crystal, space group, method, remark, result
CoF8K3Rb3, R-3m, r²SCAN+U, -, conventional cell volume (hexagonal axes) 914.8 Å³; number of formula units Z 3; volume per atom 20.33 Å³
Zr3P2S3, P-62m, DFT-PBE, -, conventional cell volume 159.6 Å³; number of formula units Z 1
AgInMg2S4, Fmm2, AM05, -, conventional cell volume (Z = 4) 762.6 Å³
MnNi3Zr2, P6_3/mmc, DFT-PBE, -, conventional cell volume (Z = 2) 172.3 Å³
AlIn3Sc4, P4/mmm, vdW-DF-cx, -, conventional cell volume 168.0 Å³; number of formula units Z 1
Li3RhO4, Cmmm, hybrid DFT (HSE06), not the ground state, conventional cell volume 139.9 Å³; number of formula units Z 2; volume per atom 8.742 Å³
hexagonal-diamond Ge, P6_3/mmc, DFT-PBEsol, -, conventional cell volume (4 atoms) 92.56 Å³
Mn2O6Pb, P-31m, CHGNet 0.3.0 (machine-learned potential), not the ground state, conventional cell volume (9 atoms) 102.7 Å³
AlGaN4Y2, P3m1, DFT-PBEsol, -, conventional cell volume 114.1 Å³; number of formula units Z 1
AgIn, P-6m2, LAK, -, conventional cell volume 45.55 Å³; number of atoms in the cell 2
InGa3AlAs5, R3m, GFN1-xTB (tight binding), -, conventional cell volume (hexagonal axes) 713.9 Å³; number of formula units Z 3
Al4As3P, Amm2, rSCAN, -, conventional cell volume 356.1 Å³; number of formula units Z 2
Ge2PdPt, Pmn2_1, SevenNet-l3i5 (machine-learned potential), -, conventional cell volume (Z = 2) 134.5 Å³; volume per atom 16.81 Å³
Ag3CrTe4, Ima2, DFT (r2SCAN), -, conventional cell volume (32 atoms) 899.7 Å³
Se4SnZn3, I-42m, PET-OMat-S (machine-learned potential), -, conventional cell volume 431.8 Å³; number of atoms in the cell 16
Ba2O8Sn3, C2/m, DFT-PBEsol, -, conventional cell volume (Z = 2) 418.8 Å³
Nb4Mn6ZnAl, P-3m1, DFT (r2SCAN), -, conventional cell volume 177.8 Å³; number of atoms in the cell 12
fcc Sb, -, DFT (LDA), -, conventional cell volume 106.8 Å³; number of atoms in the cell 4; volume per atom 26.71 Å³
AlW3, Fm-3m, DFT-PBEsol, -, conventional cell volume 245.9 Å³; number of atoms in the cell 16
KAuCl2, P63/mmc, DFT (r2SCAN), -, conventional cell volume (8 atoms) 300.3 Å³
Ca2MgN4Np, I4/mmm, DFT (r2SCAN), -, conventional cell volume 220.6 Å³; number of formula units Z 2
KBa3Sr4Ir4Ta4O24, P-43m, DFT (r2SCAN), -, conventional cell volume (40 atoms) 515.6 Å³; volume per atom 12.89 Å³
Sr2Cu3O4Br2, I4/mmm, DFT (r2SCAN), -, conventional cell volume (Z = 2) 404.1 Å³
NbPtS2Se2, P-6m2, r²SCAN+D3(BJ), -, conventional cell volume (6 atoms) 120.0 Å³
B3Cr, R-3m, DFT-PBEsol, -, conventional cell volume (hexagonal axes) 186.5 Å³; number of atoms in the cell 24
Cs2MoF5, P4/mmm, r²SCAN+D3(BJ)-ATM, not the ground state, conventional cell volume (Z = 1) 181.0 Å³; volume per atom 22.62 Å³
CaIr2Nb2, I4/mmm, DFT (r2SCAN), -, conventional cell volume (10 atoms) 206.0 Å³
BiClSe, P3m1, DFT (LDA), -, conventional cell volume (Z = 1) 83.49 Å³; volume per atom 27.83 Å³
FeLa2S4, Pbam, r²SCAN+rVV10, -, conventional cell volume (Z = 2) 328.6 Å³
CuTi3, Pm-3n, DFT-PBEsol, -, conventional cell volume 119.3 Å³; number of formula units Z 2
CdPb3Te4, Imma, DFT (LDA), -, conventional cell volume (32 atoms) 983.1 Å³
LiThCuP2, P3m1, DFT (LDA), -, conventional cell volume (5 atoms) 89.20 Å³